Computed values

Crystal & Symmetry & Method & Calculated bandgap energy [eV] \\
\hline
Ca2GeB2O7 & P-421m & DFT (r2SCAN) & 5.28 \\